| compound | method | remark | Ec − EF at the interface [eV] | EF − Ev at the interface [eV] |
|---|---|---|---|---|
| AlGaN₂ (101̄0) contacted by cobalt monosilicide | r2SCAN with HSE06 band edges | this method failed its lab check | 1.71 | 2.47 |